When C2H7CmO8S (P-1, no. 2) is calculated with r2SCAN+rVV10, the net magnetic moment is 7 μB per formula unit and the magnetisation μ0M is 0.46 T.

We ran r2SCAN meta-GGA on Ra2CmRuO6 (Fm-3m, no. 225) and found that its net magnetic moment is 4 μB per formula unit and its magnetisation μ0M is 0.30 T.

We ran r2SCAN meta-GGA on CmO(OH) (P2_1/m, no. 11) and found that its net magnetic moment is 0.00 μB per formula unit.